DFT results

DFT-r2SCAN gives monoclinic CaLaAgTe₃ (space group P2₁/m, no. 11) a unit cell volume (12 atoms) of 382.5 Å³.

r2SCAN+SOC predicts that BaPt4Al4 (space group I4/m) has a volume of the conventional unit cell (18 atoms) of 354.3 Å³.

DFT-r2SCAN predicts that cubic Cu₂W₂O₆Se (space group Fd3̄m, no. 227) has a cell volume V (Z = 8) of 1124 Å³.

DFT-r2SCAN predicts that orthorhombic Ca₇In₃O₂ (space group Cmmm, no. 65) has a conventional cell volume (Z = 2) of 565.9 Å³.

PET-OMat-S (machine-learned potential) predicts that orthorhombic Sn₂SiGe₃ (space group Imm2, no. 44) has a volume of the unit cell (12 atoms) of 326.7 Å³.

DFT-PBEsol gives rhombohedral ZrCuNi₃Ga (space group R3m, no. 160) a unit cell volume (hexagonal axes, Z = 3) of 230.3 Å³.

DFT-r2SCAN predicts that hexagonal CeNiP (space group P6₃/mmc, no. 194) has a unit-cell volume (Z = 4) of 215.6 Å³.

r2SCAN+U predicts that monoclinic CaHoV₂O₆ (space group P2₁, no. 4) has a conventional cell volume of 219.0 Å³ and a number of formula units Z of 2.

DFT-r2SCAN gives trigonal Y₂Pt₆B (space group P3̄m1, no. 164) a unit cell volume (9 atoms) of 148.0 Å³ and a volume per atom of 16.45 Å³.

DFT-PBEsol predicts that Mo4Mn5CrCo2 (space group C2/m) has a conventional cell volume of 286.7 Å³ and a number of formula units Z of 2.

DFT-PBE gives rhombohedral AgBiP₂Se₆ (space group R3̄, no. 148) a conventional cell volume (hexagonal axes) of 1783 Å³ and a number of formula units Z of 6.

DFT-r2SCAN gives orthorhombic Sr₂Si (space group Pnma, no. 62) a cell volume V of 400.4 Å³, a number of atoms in the cell of 12 and a volume per atom of 33.37 Å³.

DFT-PBEsol gives monoclinic In₃AlP₂As₂ (space group Cm, no. 8) a volume of the conventional unit cell of 403.8 Å³ and a number of atoms in the cell of 16.

PET-MAD-S 1.6 (machine-learned potential) predicts that trigonal Si₆GeSn₅ (space group P3m1, no. 156) has a volume of the conventional unit cell of 315.9 Å³, a number of formula units Z of 1 and a volume per atom of 26.33 Å³.

HISS predicts that orthorhombic Ti₂NbMoN₂ (space group Imm2, no. 44) has a cell volume V of 147.3 Å³, a number of formula units Z of 2 and a volume per atom of 12.28 Å³.

SG4 gives tetragonal Pt₅CuSi (space group P4/mmm, no. 123) a unit-cell volume (Z = 1) of 102.9 Å³.

DFT (LDA) predicts that α-quartz SiO2 (space group P3121) has a volume of the unit cell of 110.6 Å³, a number of atoms in the cell of 9 and a volume per atom of 12.29 Å³.

DFT-r2SCAN predicts that B2 ScCu has a unit cell volume (Z = 1) of 33.90 Å³.

r2SCAN+rVV10 predicts that orthorhombic Th₄GeAs₃ (space group Cmmm, no. 65) has a unit cell volume (16 atoms) of 435.8 Å³.

DFT-r2SCAN predicts that tetragonal Cd₂GeSiAs₄ (space group I4̄2m, no. 121) has a unit-cell volume of 395.2 Å³ and a number of formula units Z of 2.

DFT-PBE predicts that cubic Li₄Br₃Cl (space group Pm3̄m, no. 221) has a unit-cell volume (8 atoms) of 160.0 Å³ and a volume per atom of 20.00 Å³.

DFT-r2SCAN predicts that orthorhombic Y₄MgO₆ (space group Cmcm, no. 63) has a volume of the unit cell of 593.6 Å³ and a number of formula units Z of 4.

DFT-PBEsol predicts that cubic Sc₄Ni₃PtSb₄ (space group P4̄3m, no. 215) has a cell volume (12 atoms) of 228.5 Å³ and a volume per atom of 19.04 Å³.

PET-OMAD-S (machine-learned potential) gives orthorhombic SrZnHgAl₂ (space group Cmcm, no. 63) a volume of the unit cell of 427.1 Å³ and a number of atoms in the cell of 20.